DFT results

* CsCl-type CoTi: HSE06+D3 unit cell volume (2 atoms) 26.00 Å³, volume per atom 13.00 Å³
* Ga2Cs2BrCl5 [P1, no. 1]: PBEsol volume of the unit cell (10 atoms) 344.9 Å³
* zinc-blende ZnSe [F-43m, no. 216]: MS0 volume of the conventional unit cell (Z = 4) 180.0 Å³
* In3AlHg2Se8 [C2, no. 5]: PET-OMAD-S (machine-learned potential) unit cell volume 774.3 Å³, number of formula units Z 2
* cubic germanium monotelluride [Fm-3m, no. 225]: PBE volume of the unit cell (Z = 4) 217.6 Å³
* ordered Hf0.5Ti0.5O2 [P2_1, no. 4]: PBEsol volume of the conventional unit cell (12 atoms) 125.5 Å³
* sodium lanthanum oxide [I4_1/amd, no. 141]: CHGNet 0.3.0 (machine-learned potential) volume of the conventional unit cell 265.0 Å³, number of formula units Z 4
* NbLuLa2O7 [Ama2, no. 40]: r2SCAN conventional cell volume (Z = 4) 620.5 Å³, volume per atom 14.10 Å³
* YCoIn2 [P2/m]: r2SCAN unit-cell volume 344.3 Å³, number of atoms in the cell 16, volume per atom 21.52 Å³
* Bi4Pb7Se13 [C2/m, no. 12]: optB88-vdW volume of the unit cell 1440 Å³, number of atoms in the cell 48
* Ba4B2ON4 [Cmce]: r2SCAN volume of the conventional unit cell (Z = 4) 844.8 Å³
* Cu2Ti [Cmcm, no. 63]: PBEsol conventional cell volume 154.1 Å³, number of atoms in the cell 12